{"formula": "natalyite (NaVSi2O6)", "xc": "r2SCAN+rVV10", "shear modulus (isotropic average) [GPa]": 75.4, "aggregate Young's modulus [GPa]": 189, "Poisson's ratio (polycrystalline average)": 0.251, "C11 [GPa]": 237, "C12 [GPa]": 94.8, "C13 [GPa]": 57.1}